Task: estimate the HSE06 with spin–orbit coupling result for electron carriers in Sr₆P₃N [R-3].
Answer: thermopower at 600 K for a doping level of 1e+18 cm⁻³ -409 uV/K, thermopower at 600 K for a doping level of 1e+19 cm⁻³ -219 uV/K and thermopower at 600 K for a doping level of 1e+20 cm⁻³ -75 uV/K

Task: estimate the r²SCAN with spin–orbit coupling result for electron carriers in PbTi₂O₆ (lead titanium oxide) [C2/m].
Answer: thermopower at 600 K for a doping level of 1e+18 cm⁻³ -570 uV/K, thermopower at 600 K for a doping level of 1e+19 cm⁻³ -373 uV/K, thermopower at 600 K for a doping level of 1e+20 cm⁻³ -194 uV/K and thermopower at 600 K for a doping level of 1e+21 cm⁻³ -76 uV/K